Computed values

With r2SCAN meta-GGA, we obtain for RbGaCr₂O₈ [C2/m] (temperature: 300) a max/min LTC anisotropy at 300 K (DFT-r2SCAN + BTE) of 2.96, a r2SCAN coherence fraction κC/(κP + κC) at 300 K of 25 % and a four-phonon contribution to the total scattering rate of heat-carrying phonons at 300 K (BTE, r2SCAN) of 29 %.
Calculations on NbFeSb [F4̄3m] (temperature: 300) with r2SCAN meta-GGA yield a max/min LTC anisotropy at 300 K (DFT-r2SCAN + BTE) of 1.00, a fractional contribution of intermode tunnelling to κph at T = 300 K from the phonon Boltzmann equation in r2SCAN of 0.0 % and a four-phonon contribution to the total scattering rate of heat-carrying phonons at 300 K (BTE, r2SCAN) of 3 %.